Computed values

Compound, Space group, Method, Result
Cs2AgFeCl6, Fm-3m, r2SCAN+U+rVV10 shifted to the HSE06 gap, direct absorption at 589 nm 0.00 per μm; efficiency of an ideal solar cell 0.5 μm thick by direct absorption 9.7 %
pyrite-type NiSe2, Pa-3, r2SCAN shifted to the HSE06 gap, direct absorption at 589 nm 25 per μm; efficiency of an ideal solar cell 0.5 μm thick by direct absorption 30.0 %
ZnBe3Te4, P-43m, r2SCAN shifted to the HSE06 gap + SOC, direct absorption at 589 nm 0.00 per μm; efficiency of an ideal solar cell 0.5 μm thick by direct absorption 5.3 %
Cs2CeI6, Fm-3m, r2SCAN+rVV10 shifted to the HSE06 gap, direct absorption at 589 nm 6.5 per μm; efficiency of an ideal solar cell 0.5 μm thick by direct absorption 19.5 %
Rb3K2UO6, C2/m, r2SCAN shifted to the HSE06 gap, direct absorption at 589 nm 0.025 per μm
B2 NaH, -, r2SCAN shifted to the HSE06 gap, direct absorption at 589 nm 0.00 per μm; efficiency of an ideal solar cell 0.5 μm thick by direct absorption 0.0 %